Crystal  Method  Remark  Result
bilayer with MoxW1−xSe2 (x = 0.25) on top of MoS2  r2SCAN+rVV10 with HSE06 band edges  this method failed a lab check: barrier for holes  VBO (MoS2 − Mo0.25W0.75Se2) -0.875 eV
Mo0.75W0.25Te2 on SnS2  r2SCAN+rVV10 with HSE06 band edges  unreliable, as it has next to no gap; this method failed a lab check: barrier for holes  VBO (SnS2 − Mo0.75W0.25Te2) -2.30 eV
bilayer with SiH on top of In2Se3-tet  r2SCAN+rVV10 with HSE06 band edges  this method failed a lab check: barrier for holes  VBO (In2Se3-tet − SiH) 0.0354 eV
bilayer with PbBi2Te4 on top of ZrSe2  r2SCAN+rVV10 with HSE06 band edges  this method failed a lab check: barrier for holes  VBO (ZrSe2 − PbBi2Te4) -0.336 eV
bilayer with PtSeS on top of HfSSe  r2SCAN+rVV10 with HSE06 band edges  this method failed a lab check: barrier for holes  VBO (HfSSe − PtSeS) 0.493 eV
WSSe on WSi2N4  r2SCAN+rVV10 with HSE06 band edges  this method failed a lab check: barrier for holes  VBO (WSi2N4 − WSSe) -0.499 eV
bilayer with PdS2 on top of WSeTe  r2SCAN+rVV10 with HSE06 band edges  this method failed a lab check: barrier for holes  VBO (WSeTe − PdS2) 1.48 eV
HfSeS on Mo0.75W0.25Te2  r2SCAN+rVV10 with HSE06 band edges  this method failed a lab check: barrier for holes  VBO (Mo0.75W0.25Te2 − HfSeS) 1.063 eV
Mo0.75W0.25S2 on MoTe2  r2SCAN+rVV10 with HSE06 band edges  this method failed a lab check: barrier for holes  VBO (MoTe2 − Mo0.75W0.25S2) 1.01 eV
bilayer with HfNCl on top of GaSe  r2SCAN+rVV10 with HSE06 band edges  this method failed a lab check: barrier for holes  VBO (GaSe − HfNCl) 1.14 eV
bilayer with WTeSe on top of MoSSe  r2SCAN+rVV10 with HSE06 band edges  this method failed a lab check: barrier for holes  VBO (MoSSe − WTeSe) -0.196 eV
bilayer with MgCl2 on top of PtSe2  r2SCAN+rVV10 with HSE06 band edges  this method failed a lab check: barrier for holes  VBO (PtSe2 − MgCl2) 3.41 eV
bilayer with Bi2Te3 on top of PtS2  r2SCAN+rVV10 with HSE06 band edges  this method failed a lab check: barrier for holes  VBO (PtS2 − Bi2Te3) -1.14 eV
bilayer with WSSe on top of MoS2  r2SCAN+rVV10 with HSE06 band edges  this method failed a lab check: barrier for holes  VBO (MoS2 − WSSe) -0.980 eV
bilayer with MoxW1−xS2 (x = 0.5) on top of HfS2  r2SCAN+rVV10 with HSE06 band edges  this method failed a lab check: barrier for holes  VBO (HfS2 − Mo0.5W0.5S2) -0.798 eV
bilayer with MgCl2 on top of GaTe  r2SCAN+rVV10 with HSE06 band edges  this method failed a lab check: barrier for holes  VBO (GaTe − MgCl2) 3.64 eV
bilayer with MoxW1−xSe2 (x = 0.5) on top of HfS2  r2SCAN+rVV10 with HSE06 band edges  this method failed a lab check: barrier for holes  VBO (HfS2 − Mo0.5W0.5Se2) -1.42 eV
bilayer with CdI2 on top of HfNCl  r2SCAN+rVV10 with HSE06 band edges  this method failed a lab check: barrier for holes  VBO (HfNCl − CdI2) -0.827 eV
bilayer with PtSeTe on top of HfSe2  r2SCAN+rVV10 with HSE06 band edges  unreliable, as it has next to no gap; this method failed a lab check: barrier for holes  VBO (HfSe2 − PtSeTe) -0.930 eV
phosphorene on WSi2N4  r2SCAN+rVV10 with HSE06 band edges  this method failed a lab check: barrier for holes  VBO (WSi2N4 − phosphorene) -0.318 eV
bilayer with ZrSe3 on top of InSe  r2SCAN+rVV10 with HSE06 band edges  this method failed a lab check: barrier for holes  VBO (InSe − ZrSe3) -0.688 eV
bilayer with MoxW1−xSe2 (x = 0.25) on top of WSTe  r2SCAN+rVV10 with HSE06 band edges  this method failed a lab check: barrier for holes  VBO (WSTe − Mo0.25W0.75Se2) 0.652 eV
bilayer with MoTe2 on top of WTeS  r2SCAN+rVV10 with HSE06 band edges  this method failed a lab check: barrier for holes  VBO (WTeS − MoTe2) -0.868 eV